According to r2SCAN+rVV10, SrLa₄Y₃Te₈ in R3̄m, rhombohedral has a volume of 32 Å³/atom. At the hybrid DFT (HSE06) level, a random alloy of Hf0.1Zr0.9S3 in P21/m shows a gaps to the conduction edge at other points (Γ) of 2.03 eV and a gaps to the conduction edge at other points (zone-boundary point k = (0.5, 0, 0)) of 2.43 eV. At the DFT-PBEsol level, Rh₈FeCo in Cmmm, orthorhombic shows a density of states within about 0.4 eV of the Fermi level of 1.341 states/eV per atom, a spin polarisation near the Fermi level of 1.98 %, a largest spin moment on one atom of 2.556 μB and an energy of mixing from Rh4Co and Rh4Fe in the I4/mmm structure of -7.116 meV/atom. At the hybrid DFT (HSE06) level, weberite-type Ag₂ZnAlF₇ shows a computed band gap of 3.9 eV. At the DFT (r2SCAN) level, Na₂Fe₂OSe₂ in I4/mmm, tetragonal (T = 300 K) shows a lattice thermal conductivity within one 100 nm grain (a) of 3.2 W/(m K), a lattice thermal conductivity within one 100 nm grain (b) of 3.2 W/(m K) and a lattice thermal conductivity within one 100 nm grain (c) of 1.1 W/(m K). At the r2SCAN+U level, Ce₂W₃O₁₂ in C2/c, monoclinic shows an electrons per atom (filled shells, Ce 5d) of 1.0, a band centre from the valence band top (filled shells, Ce 5d) of -5.55 eV, an electrons per atom (filled shells, Ce 4f) of 1.2, a band centre from the valence band top (filled shells, Ce 4f) of -0.28 eV, an electrons per atom (filled shells, W 5d) of 3.0 and a band centre from the valence band top (filled shells, W 5d) of -6.33 eV. At the DFT (r2SCAN) level, FeCo₂PtN in P4/mmm, tetragonal shows a shear modulus of 111 GPa, a Young's modulus of 286 GPa, a Poisson ratio of 0.29, a density of 11.5 g/cm³, a hydrostatic bulk modulus of 231 GPa and a universal anisotropy index of 0.15. At the PET-OMAD-S+D3(BJ) (machine-learned potential) level, HgZn₄SSe₄ in I4̄m2, tetragonal (remark: without LO-TO splitting) shows a top optical phonon of 301 cm-1.